With r2SCAN, we obtain for CaNi$_2$P$_2$ in I4/mmm, #139 a cell volume V of 140.9 Å³, a number of formula units Z of 2 and a volume per atom of 14.09 Å³. Calculations on NiHg$_4$ in Im-3m, #229 with PET-OMat-S (machine-learned potential) yield a cell volume V (Z = 2) of 237.4 Å³. With r2SCAN, we obtain for CuAu5Bi4 in I4 a cell volume V of 453.0 Å³ and a number of formula units Z of 2. With r2SCAN+rVV10, we obtain for Ta2MoCN2 in Ama2 a cell volume V of 269.9 Å³, a number of atoms in the cell of 24 and a volume per atom of 11.25 Å³. With LDA, we obtain for Sn$_2$NbTe$_2$ in I4/mmm, #139 a cell volume V of 240.6 Å³ and a number of formula units Z of 2. Calculations on PtIr$_7$Ge$_7$Si in Cm, #8 with PBEsol yield a cell volume V of 489.5 Å³, a number of formula units Z of 2 and a volume per atom of 15.30 Å³. Calculations on MgCN$_2$ in P6$_3$/mmc, #194 with PET-MAD-S 1.6 (machine-learned potential) yield a cell volume V (Z = 2) of 87.04 Å³ and a volume per atom of 10.88 Å³. Calculations on Al2S2Se in I41md with PET-OMat-S (machine-learned potential) yield a cell volume V (Z = 4) of 502.1 Å³.